DFT results

Calculations on Rb2In2(Te4O10)(TeO3)2 (P-1) with DFT-r2SCAN yield a 24 component of the elastic stiffness tensor in Voigt notation of 0.2 GPa, a 25 component of the elastic stiffness tensor in Voigt notation of -1.2 GPa, a 26 component of the elastic stiffness tensor in Voigt notation of 7.6 GPa, a 34 component of the elastic stiffness tensor in Voigt notation of -1.0 GPa, a 35 component of the elastic stiffness tensor in Voigt notation of -1.4 GPa and a 36 component of the elastic stiffness tensor in Voigt notation of 4.0 GPa.
Calculations on LaPtGa (P-6m2) with DFT-r2SCAN yield a CIELAB lightness L* of 75, a color coordinate a* of 11, a yellowness (b*) of 4 and a C* of 12.
Calculations on KCaPrCl6 (P-31c) with r²SCAN+rVV10 yield an electron band mass of 3.90 m₀.
Calculations on Ba$_{2}$PdO$_{2}$F$_{2}$ (I4/mmm) with DFT-r2SCAN yield a bulk modulus of 90 GPa.
Calculations on Bi$_{5}$Zr$_{2}$O$_{12}$ (C2/m) with DFT-r2SCAN yield a volume per atom of 15.4 Å³ per atom.
With DFT-r2SCAN, we obtain for Co$_{2}$ZnGa$_{5}$ (P4$_{2}$/m) a ρλ along the worst axis of 63.8 ×10⁻¹⁶ Ω m² and a spin polarisation of the current of 96 %.
Calculations on Li3Ni5OF11 (P1) with r²SCAN+U shifted to the HSE06 gap yield a refractive index n (λ → ∞) of 1.56, an ion-clamped dielectric constant of 2.44, an index of refraction n for 589 nm light of 1.58, a birefringence in the long-wavelength limit of 0.032, a birefringence at 589 nm of 0.036 and an Abbe no. of 54.
Calculations on NiSbO$_{2}$ (C222$_{1}$) (uniaxial strain ∥ [100]: +1%) with DFT-r2SCAN yield a computed bandgap of 0.00 eV.
With DFT-r2SCAN, we obtain for BaCuAuP (P4/nmm) a mean Bader atomic volume of barium of 25.9 Å^3, a mean Bader atomic volume of copper of 12.6 Å^3, a mean Bader atomic volume of gold of 26.9 Å^3 and a mean Bader atomic volume of phosphorus of 24.1 Å^3.
With r²SCAN+rVV10, we obtain for cadmium polonide (CdPo) (F-43m) a ρ of 7.08 g/cc, an energy above the convex hull of competing phases of -179 meV per atom and a cohesion energy of 2.19 eV atom⁻¹. When it is measured, the density is 7.2 g/cm³ (sphalerite).
Calculations on iridium at the platinum position (Ir$_{\mathrm{Pt}}$) in CaYPt$_{2}$ (Fm-3m) (substitution level 1/16) with HSEsol yield a DOS within ~0.4 eV of E$_{F}$ of 0.347 states/eV per atom.
Calculations on C$_{2}$H$_{5}$KN$_{3}$O$_{4}$PS (P-1) with r²SCAN+rVV10 yield an electron band mass of 4.80 m₀.
Calculations on RbLuPo$_{2}$ (R-3m) with r²SCAN+rVV10 yield a per-atom electron population of the occupied Rb(4p) states of 6.0, a Rb 4p-band center vs. VBM (occupied states) of -11.65 eV, a per-atom electron population of the occupied Lu(5d) states of 1.8, a Lu 5d-band center vs. VBM (occupied states) of -2.68 eV, a per-atom electron population of the occupied Lu(4f) states of 14 and a Lu 4f-band center vs. VBM (occupied states) of -5.39 eV.
With r²SCAN+U, we obtain for Fe11O12 (P-1) a Pugh ratio (K/G) of 2.53, a v$_{l}$ of 6.82 km/s, a v$_{t}$ of 3.47 km/s, a Debye-averaged speed of sound of 3.89 km/s, a T$_{Debye}$ of 531 K and a minimum lattice contribution to the thermal conductivity of 1.6 W/mK.
Calculations on a-Sc$_{0.9}$Nd$_{0.1}$O$_{1.5}$/gallium nitride with r²SCAN with hybrid band edges (remark: a learned potential made the glass; this method failed a lab check: barrier for electrons; 4f levels left out) yield a conduction band discontinuity ΔE$_{c}$ (positive if higher in the insulator) of 1.822 eV.
Calculations on ScCmGe$_{2}$O$_{7}$ (C2) with DFT-r2SCAN yield a magnitude of the Cm spin magnetic moment with spin-orbit coupling of 6.19 μB and a net spin moment with SOC of 6.83 μB per formula unit.
With DFT-r2SCAN, we obtain for CdPt$_{3}$O$_{6}$ (Cmmm) (for T = 600 K) a frequency at 50% cumulative lattice thermal conductivity of 64 cm⁻¹ and a frequency at 90% cumulative lattice thermal conductivity of 199 cm⁻¹.
Calculations on the (001) face of Sc$_{3}$Ir$_{4}$Al (Pmmm) (ScIr termination above ScIr and IrAl and, on the other side, ScIr termination above IrAl) with DFT-r2SCAN yield an average surface energy of 2.13 J/m2 and a directionally averaged mean tensile surface stress f of 3.0 N/m.
Calculations on BaLaAgO3 (P21/m) with DFT-r2SCAN yield a V$_{zz}$ at the Ag nucleus of -22.2 ×10²¹ V/m², an electric field gradient asymmetry η at the silver nucleus of 0.02, a V$_{zz}$ at the Ba nucleus of 20.2 ×10²¹ V/m², an electric field gradient asymmetry η at the barium nucleus of 0.62, a Ba NQCC (absolute value) of 115 MHz and a highest-frequency Ba NQR line of 61.3 MHz.
Calculations on n-type carriers in Rb$_{3}$IO$_{5}$ (Cmcm) with r²SCAN + SOC yield a thermopower at 300 K for a doping level of 1e+18 cm⁻³ of -428 uV/K, a thermopower at 300 K for a doping level of 1e+19 cm⁻³ of -235 uV/K and a thermopower at 300 K for a doping level of 1e+20 cm⁻³ of -82 uV/K.
Calculations on KCrGeS$_{3}$ (P2$_{1}$/m) with DFT-r2SCAN yield a local magnetic moment on Cr of 2.78 μB.
With r²SCAN with HSE06 band edges, we obtain for PtSn/In$_{2}$AsP (001) (remark: this method failed its lab check) a φ$_{Bn}$ of 0.11 eV and a φ$_{Bp}$ of 0.64 eV.
With r²SCAN+rVV10 shifted to the HSE06 gap, we obtain for Na4Ge2Se5 (P-1) a threshold energy for direct absorption of 1 per micrometer of 2.82 eV, a computed absorption threshold measured from the band-gap energy of 0.11 eV, a threshold energy for direct absorption of 10 per micrometer of 3.04 eV, a direct absorption coefficient at 589 nm of 0.00 per μm and a photovoltaic efficiency limit of a 0.5 μm film from direct optical transitions of 6.4 %.
With r²SCAN+rVV10, we obtain for P-3m1 ZrTe2(0001) on P63/mmc Ti3Al(0001) a work of separation per unit area of 1.67 J/m2, a closest atomic contact across the interface of 2.64 Å and a CPD of 0.57 eV.